{"compound": "cubic Ni3Hf3Sb4", "space_group": "I-43d", "method": "r²SCAN+rVV10", "unit cell volume (40 atoms) [Å³]": 732.0, "volume per atom [Å³]": 18.30}
{"compound": "trigonal RuSrTeO6", "space_group": "P312", "method": "PBEsol", "unit cell volume [Å³]": 126.7, "number of atoms in the cell": 9}
{"compound": "tetragonal In2AlMnEu", "space_group": "P4/mmm", "method": "PBEsol", "unit cell volume (5 atoms) [Å³]": 113.1}
{"compound": "tetragonal ordered Ge0.5Sn0.5O2", "space_group": "P-4m2", "method": "WC", "unit cell volume [Å³]": 63.61, "number of atoms in the cell": 6}
{"compound": "FeBi2Se4", "space_group": "R-3m", "method": "LDA", "unit cell volume (hexagonal axes) [Å³]": 516.0, "number of formula units Z": 3}
{"compound": "tetragonal Ba2SiO4", "space_group": "I4/mmm", "method": "r²SCAN", "unit cell volume [Å³]": 195.6, "number of atoms in the cell": 14, "volume per atom [Å³]": 13.97}
{"compound": "AgAlO2", "space_group": "P63/mmc", "method": "PET-OMAD-S (machine-learned potential)", "unit cell volume (8 atoms) [Å³]": 87.75}
{"compound": "tetragonal Ga4In4Mg5Se17", "space_group": "I-4", "method": "r²SCAN+rVV10", "unit cell volume [Å³]": 1589, "number of formula units Z": 2}
{"compound": "hexagonal Mg18Sr5Si13", "space_group": "P-62m", "method": "r²SCAN", "unit cell volume [Å³]": 784.8, "number of formula units Z": 1}
{"compound": "PbSe2", "space_group": "Pa-3", "method": "r²SCAN+rVV10", "unit cell volume (12 atoms) [Å³]": 370.0}
{"compound": "orthorhombic PtCa2Si", "space_group": "Amm2", "method": "r²SCAN", "unit cell volume [Å³]": 196.3, "number of atoms in the cell": 8, "volume per atom [Å³]": 24.54}
{"compound": "alpha-GaAsO4", "method": "HSEsol", "unit cell volume (Z = 3) [Å³]": 247.7}
{"compound": "hexagonal AlZr3Hf3Sb2", "space_group": "P-62m", "method": "r²SCAN", "unit cell volume (9 atoms) [Å³]": 196.6}
{"compound": "tetragonal Cd3Pt5", "space_group": "I4/mmm", "method": "r²SCAN", "unit cell volume (Z = 2) [Å³]": 263.7}
{"compound": "Sr3Ag4Al2", "space_group": "C2/m", "method": "r²SCAN", "unit cell volume [Å³]": 469.3, "number of atoms in the cell": 18}
{"compound": "BiO2", "space_group": "P42/mnm", "method": "PBEsol", "unit cell volume [Å³]": 91.73, "number of atoms in the cell": 6}
{"compound": "tetragonal MoTaO5", "space_group": "P4/nmm", "method": "mBEEF", "unit cell volume (Z = 2) [Å³]": 195.1, "volume per atom [Å³]": 13.94}
{"compound": "hexagonal Al3BeMgB7", "space_group": "P-6m2", "method": "r²SCAN", "unit cell volume (Z = 1) [Å³]": 106.9, "volume per atom [Å³]": 8.910}
{"compound": "SnGe2C", "space_group": "P3m1", "method": "rev-vdW-DF2", "unit cell volume (Z = 1) [Å³]": 74.91}
{"compound": "BaGeF6", "space_group": "R-3m", "method": "r²SCAN+rVV10", "unit cell volume (hexagonal axes, 24 atoms) [Å³]": 325.7}
{"compound": "monoclinic Hg3AgAu3Mg2", "space_group": "Cm", "method": "MACE-MPA-0 (machine-learned potential)", "unit cell volume (Z = 2) [Å³]": 352.0}
{"compound": "η-AuSn4", "space_group": "Ccce", "method": "vdW-DF3-opt2", "unit cell volume [Å³]": 514.4, "number of atoms in the cell": 20, "volume per atom [Å³]": 25.72}
{"compound": "tetragonal ordered SrHf0.5Zr0.5O3", "space_group": "I4/m", "method": "PBE", "unit cell volume [Å³]": 281.1, "number of atoms in the cell": 20, "volume per atom [Å³]": 14.05}
{"compound": "orthorhombic ordered YSc1.5AlIn0.5N4", "space_group": "Pmm2", "method": "MACE-MPA-0 (machine-learned potential)", "unit cell volume [Å³]": 189.1, "number of atoms in the cell": 16, "volume per atom [Å³]": 11.82}
{"compound": "orthorhombic HfLiCsO3", "space_group": "Cmcm", "method": "r²SCAN+rVV10", "unit cell volume (24 atoms) [Å³]": 370.6}
{"compound": "tetragonal VBiO4", "space_group": "P4/nbm", "method": "r²SCAN", "unit cell volume (Z = 2) [Å³]": 151.2}
{"compound": "monoclinic Ga2Pd8Se", "space_group": "C2/m", "method": "r²SCAN", "unit cell volume [Å³]": 337.5, "number of atoms in the cell": 22}
{"compound": "Sm2Mn2Fe15", "space_group": "R-3m", "method": "r²SCAN", "unit cell volume (hexagonal axes) [Å³]": 809.4, "number of atoms in the cell": 57}
{"compound": "orthorhombic AgNSiO", "space_group": "Cmcm", "method": "LDA", "unit cell volume [Å³]": 245.7, "number of formula units Z": 4}
{"compound": "rhombohedral NbNaTe2", "space_group": "R3m", "method": "r²SCAN+rVV10", "unit cell volume (hexagonal axes) [Å³]": 300.8, "number of formula units Z": 3}
{"compound": "monoclinic Al2Ag2TeSe3", "space_group": "Pm", "method": "PET-MAD-S 1.6 (machine-learned potential)", "unit cell volume [Å³]": 212.2, "number of formula units Z": 1}
{"compound": "PCl3", "space_group": "P63", "method": "PET-MAD-S 1.6+D3(BJ) (machine-learned potential)", "unit cell volume (8 atoms) [Å³]": 234.9, "volume per atom [Å³]": 29.36}